First-principles data

crystal	space group	theory	result
rock salt silver fluoride	Fm-3m	PBE+rVV10L	cell volume 122.3 Å³; number of atoms in the cell 8
In2TeP	R-3m	DFT (r2SCAN)	cell volume (hexagonal axes, 12 atoms) 299.0 Å³
Li2Ti5Se8	Cm	DFT (r2SCAN)	volume of the unit cell 582.6 Å³; number of formula units Z 2
Mn2CoSn	F-43m	DFT (r2SCAN)	unit cell volume 239.2 Å³; number of atoms in the cell 16; volume per atom 14.95 Å³
1T-lithium titanium disulfide	P-3m1	DFT (PBEsol)	cell volume V 61.43 Å³; number of atoms in the cell 4
EuMg2Au	Cmcm	DFT (r2SCAN)	unit cell volume 394.8 Å³; number of formula units Z 4
Tl2Hg4AlCl9	P-1	HSEsol	volume of the unit cell (32 atoms) 1035 Å³
MgPd2Cu	Fm-3m	DFT (r2SCAN)	unit-cell volume (16 atoms) 227.5 Å³; volume per atom 14.22 Å³
SrTaNb2C6	Cm	DFT (PBE)	volume of the conventional unit cell (Z = 2) 254.1 Å³
manganese distannide	I4/mcm	MS2	unit cell volume 239.8 Å³; number of atoms in the cell 12
InAl3P2Bi2	Amm2	DFT (r2SCAN)	conventional cell volume (16 atoms) 433.4 Å³
BiCr2AsO6	R3	r2SCAN+U	volume of the unit cell (hexagonal axes) 423.6 Å³; number of formula units Z 3; volume per atom 14.12 Å³